Calculations on AlGaS$_3$ in No. 62 with r2SCAN+rVV10 yield a bulk modulus of 49 GPa.
Calculations on Al$_9$Ag$_2$Y$_3$ in No. 71 with r²SCAN yield a bulk modulus of 86 GPa.
With r2SCAN+rVV10, we obtain for InRhSc$_2$ in No. 123 a bulk modulus of 97 GPa.
With r²SCAN, we obtain for GaCo$_2$Sm$_6$ in No. 71 a bulk modulus of 49 GPa.
With r²SCAN, we obtain for HfPdAu4 in C2/m a bulk modulus of 170 GPa.
With r²SCAN, we obtain for NiNbTaP in No. 11 a bulk modulus of 237 GPa.
With r²SCAN, we obtain for Ag2GeO3 in P-1 a bulk modulus of 73 GPa.
With r²SCAN, we obtain for Hf3N4H in P4mm a bulk modulus of 240 GPa.
With SevenNet-0 (machine-learned potential), we obtain for CoTi$_4$Ge$_3$ in No. 140 a bulk modulus of 144 GPa.
Calculations on silver metaphosphate (AgPO$_3$) in No. 62 with r²SCAN yield a bulk modulus of 14 GPa.
Calculations on OsCu$_2$SbO$_6$ in No. 148 with r2SCAN+U yield a bulk modulus of 211 GPa.
With r2SCAN+rVV10, we obtain for VK$_3$Se$_4$ in No. 62 a bulk modulus of 20 GPa.
With r2SCAN+U, we obtain for Ba3MnNb2O9 in P-3m1 a bulk modulus of 143 GPa.
Calculations on Mg2PdIn in F-43m with r²SCAN yield a bulk modulus of 81 GPa.
With r²SCAN, we obtain for Al$_2$Co$_{15}$Ce$_2$ in No. 166 a bulk modulus of 153 GPa.
With r²SCAN, we obtain for PtPdSrO$_6$ in No. 149 a bulk modulus of 100 GPa.